Computed values

Ge2As2Se5 [P-3m1, trigonal] by r2SCAN+rVV10 (remark: has imaginary modes) => largest imaginary phonon frequency -78 cm⁻¹, highest phonon frequency ω_max 235 cm⁻¹
Sc2Zr8O19 [P-4m2, tetragonal] by r2SCAN (remark: has imaginary modes) => largest imaginary phonon frequency -184 cm⁻¹, highest phonon frequency ω_max 769 cm⁻¹, highest longitudinal-optic mode frequency at the Brillouin zone centre 738 cm⁻¹
Sr2As2O7 [C2/m, monoclinic] by r2SCAN (remark: has imaginary modes) => largest imaginary phonon frequency -86 cm⁻¹, highest phonon frequency ω_max 944 cm⁻¹, highest longitudinal-optic mode frequency at the Brillouin zone centre 944 cm⁻¹
Ag2HgGeO4 [Fmm2, orthorhombic] by r2SCAN (remark: has imaginary modes) => largest imaginary phonon frequency -34 cm⁻¹